According to PBE+U, orthorhombic Co2Fe2MnO8 (C2221) has a unit cell volume (52 atoms) of 574.6 Å³ and a volume per atom of 11.05 Å³.
According to r2SCAN+rVV10, orthorhombic O2Sr (Pnma) has a unit cell volume (Z = 4) of 178.4 Å³.